First-principles data

compound & method & remark & Schottky barrier Φ$_{n}$ [eV] & Schottky barrier Φ$_{p}$ [eV] \\
\hline
hexagonal AlN(10$\bar{1}$0) with a cubic VH$_{2}$(111) overlayer & r²SCAN+rVV10 with HSE06 band edges & this method failed a lab check: a barrier's change between two metals on one substrate & 2.77 & 2.88 \\
I4/mcm Hf2Si(001) on P-4m2 HgCdTe2(001) [zincblende (100)] & r²SCAN+rVV10 with HSE06 band edges & this method failed a lab check: a barrier's change between two metals on one substrate & -0.50 & 0.94 \\